First-principles data

Calculations on PtRhF6 [C2] with r2SCAN meta-GGA yield an energy above hull of 37 meV/atom, a cohesive energy of 3.59 eV/atom, a density of 7.01 g/cm³ and a formation energy with spin-orbit coupling of -1.555 eV/atom.
Calculations on SrPdSb [P-6m2, #187] with HSE06 hybrid DFT yield a density of states within about 0.2 eV of the Fermi level of 0.451 states/eV per atom, a mean Fermi velocity of 6.552 10⁵ m/s, a shear modulus (Hill average) of 16.96 GPa, a Young's modulus (Hill average) of 46.20 GPa, an elastic constant C11 of 108.1 GPa and an elastic constant C12 of 87.12 GPa.